Calculations on Ba2FeNbO6 in Fm-3m with r²SCAN yield a volume of the conventional unit cell of 534.8 Å³ and a number of formula units Z of 4. Calculations on RbSbO3 in R-3, #148 with r²SCAN yield a unit cell volume (hexagonal axes, 30 atoms) of 498.3 Å³. Calculations on VMoSi3C5 in P3m1, #156 with PET-MAD-S 1.6 (machine-learned potential) yield a volume of the conventional unit cell of 110.7 Å³ and a number of atoms in the cell of 10. Calculations on CsGaHP3O10 in C2 with r²SCAN yield a volume of the conventional unit cell of 458.9 Å³ and a number of formula units Z of 2.